Computed values

Formula & Space group & System & Theory & Remark & Result \\
\hline
C$_{7}$H$_{8}$CuIN$_{2}$O & P$\bar{1}$ & - & r2SCAN+rVV10 & - & ΔE$_{f}$ -0.09 eV/atom \\
LaIrAs & I4$_{1}$md & +2% biaxial strain parallel to (100), zero out-of-plane strain & PET-MAD-S 1.6 (machine-learned potential) & - & lowest zone-centre optic mode frequency (negative when imaginary) 26.66 cm⁻¹ \\
AlCr$_{4}$S$_{8}$ & F$\bar{4}$3m & for T = 600 K & r2SCAN meta-GGA & - & phonon frequency below which 50% of the heat is carried for a grain size of 100 nm 69 cm⁻¹; phonon frequency below which 90% of the heat is carried for a grain size of 100 nm 177 cm⁻¹ \\
La$_{2}$Pd$_{4}$GaSn & P$\bar{3}$m1 & - & r2SCAN meta-GGA & - & calculated E$_{gap}$ 0.00 eV \\
ordered Hf$_{0.5}$Ti$_{0.5}$As$_{0.5}$P$_{0.5}$ & P$\bar{3}$m1 & - & r2SCAN meta-GGA & - & Hf-site V$_{zz}$ -6.79 ×10²¹ V/m²; η$_{Q}$(Hf) 0.00; magnitude of the Hf quadrupole coupling constant 553 MHz; highest-frequency Hf NQR line 119 MHz; Ti-site V$_{zz}$ -1.50 ×10²¹ V/m²; η$_{Q}$(Ti) 0.00 \\
C$_{14}$H$_{14}$O$_{2}$S$_{2}$ & C2/c & - & r2SCAN+rVV10 & - & O-site V$_{zz}$ 14.0 ×10²¹ V/m²; η$_{Q}$(O) 0.34; magnitude of the O quadrupole coupling constant 8.66 MHz; highest-frequency O NQR line 2.54 MHz; S-site V$_{zz}$ -27.7 ×10²¹ V/m²; η$_{Q}$(S) 0.61 \\
ordered Mg$_{0.5}$Cd$_{1.5}$Sb$_{4}$SiBr$_{8}$ & P3m1 & (10$\bar{1}$4) slab & r2SCAN+rVV10 & may be polar & surface energy 0.25 J/m^2 \\
WFeGe & F-43m & - & r2SCAN meta-GGA & - & hull distance 75 meV per atom; crystal binding energy relative to isolated atoms 5.46 eV/atom; density 11.88 g/cm^3; formation energy with SOC 0.060 eV/atom \\
RbH$_{3}$P$_{2}$O$_{6}$ & P$\bar{1}$ & for T = 300 K & r2SCAN meta-GGA & - & lattice thermal conductivity 1.0 W m⁻¹ K⁻¹; κ$_{lat}$ without phonon-isotope scattering 1.0 W m⁻¹ K⁻¹; κ$_{ph}$ with boundary scattering for 100 nm grains 0.99 W m⁻¹ K⁻¹; lattice contribution to the thermal diffusivity 0.59 mm²/s; isochoric heat capacity Cv 1.72 MJ/(m³ K); heat-capacity-weighted anharmonic linewidth (% of frequency) 6.7 \\
TiN(100) on top of AgIn$_{5}$Se$_{8}$(001) & - & - & r2SCAN+rVV10 & this method failed a lab check: work of separation & W$_{sep}$ 0.751 J/m^2 \\
Li3NbO4 & I-43m & interstitial H & DD-RSH-CAM & - & E$_{ZPL}$ (hole capture, initial charge 0) 5.63 eV; Franck–Condon shift for hole capture at charge 0 1.48 eV; vertical emission energy for radiative hole capture by the 0 state 4.15 eV; PL band width W(300 K) for hole capture by the 0 state 0.84 eV \\
C$_{13}$H$_{17}$NO$_{3}$SSe$_{2}$ & P$\bar{1}$ & - & r2SCAN+rVV10 & - & average partial charge on carbon by Bader partitioning 0.02 e; average partial charge on hydrogen by Bader partitioning 0.11 e; average partial charge on oxygen by Bader partitioning -1.32 e; average partial charge on nitrogen by Bader partitioning -1.43 e; average partial charge on selenium by Bader partitioning 0.01 e; average partial charge on sulfur by Bader partitioning 3.19 e \\